Simulation summary

Sr2Al2O5 (Ima2) by r2SCAN meta-GGA (remark: signs depend on the cell's orientation) => electronic part of the linear electro-optic coefficient r$_{33}$ -0.21 pm/V, electronic part of the linear electro-optic coefficient r$_{51}$ 0.05 pm/V, electronic part of the linear electro-optic coefficient r$_{13}$ 0.05 pm/V, electronic part of the linear electro-optic coefficient r$_{42}$ 0.12 pm/V, electronic part of the linear electro-optic coefficient r$_{23}$ 0.12 pm/V
Mo$_3$Si(111) on Sc$_2$O$_2$S(0001) by r²SCAN+rVV10 => shortest nearest-neighbour distance across the interface 2.03 Å, interface dipole barrier 0.36 eV